Calculated properties

r2SCAN+U gives orthorhombic CaVO3 (space group Pnma) a thermal expansion at 300 K (a) of 11.2 ppm/K, a thermal expansion at 300 K (b) of -1.2 ppm/K and a thermal expansion at 300 K (c) of 13.8 ppm/K.

DFT-r2SCAN gives tetragonal YNi<sub>2</sub>B<sub>2</sub>C (space group I4/mmm) a thermal expansion at 300 K (a) of 11.7 ppm/K, a thermal expansion at 300 K (b) of 11.7 ppm/K and a thermal expansion at 300 K (c) of -0.1 ppm/K.

DFT-r2SCAN gives triclinic Gd<sub>4</sub>Zr<sub>3</sub>O<sub>12</sub> (space group P-1) a thermal expansion at 300 K (a) of 9.1 ppm/K, a thermal expansion at 300 K (b) of 7.2 ppm/K and a thermal expansion at 300 K (c) of 3.7 ppm/K.

DFT-r2SCAN predicts that orthorhombic TiSn<sub>7</sub>O<sub>16</sub> (space group Immm) has a thermal expansion at 300 K (a) of 3.4 ppm/K, a thermal expansion at 300 K (b) of 4.0 ppm/K and a thermal expansion at 300 K (c) of 4.3 ppm/K.

r2SCAN+rVV10 gives rhombohedral graphite (C) a thermal expansion at 300 K (a) of -1.3 ppm/K, a thermal expansion at 300 K (b) of -1.3 ppm/K and a thermal expansion at 300 K (c) of 25.0 ppm/K. When C (graphite, P63/mmc) is measured, the linear thermal expansion coefficient is 1 10⁻⁶/K (single crystal, in the basal plane, average coefficient) and the linear thermal expansion coefficient is 27 10⁻⁶/K (along c, 273 to 1273 K).

DFT-r2SCAN gives chalcopyrite CdSiAs<sub>2</sub> (space group I-42d) a thermal expansion at 300 K (a) of 8.4 ppm/K, a thermal expansion at 300 K (b) of 8.4 ppm/K and a thermal expansion at 300 K (c) of 0.7 ppm/K.

DFT-r2SCAN predicts that FeB-type YPt has a thermal expansion at 300 K (a) of 9.7 ppm/K, a thermal expansion at 300 K (b) of 3.6 ppm/K and a thermal expansion at 300 K (c) of 16.6 ppm/K.

DFT-r2SCAN predicts that hexagonal PdTe has a thermal expansion at 300 K (a) of 13.6 ppm/K, a thermal expansion at 300 K (b) of 13.6 ppm/K and a thermal expansion at 300 K (c) of 17.7 ppm/K.

DFT-r2SCAN predicts that hexagonal Zr<sub>5</sub>Ir<sub>3</sub> (space group P6<sub>3</sub>/mcm) has a thermal expansion at 300 K (a) of 6.6 ppm/K, a thermal expansion at 300 K (b) of 6.6 ppm/K and a thermal expansion at 300 K (c) of 18.8 ppm/K.

DFT-r2SCAN gives Ca5Ga2N4 (space group Cmce) a thermal expansion at 300 K (a) of 11.6 ppm/K, a thermal expansion at 300 K (b) of 9.9 ppm/K and a thermal expansion at 300 K (c) of 10.8 ppm/K.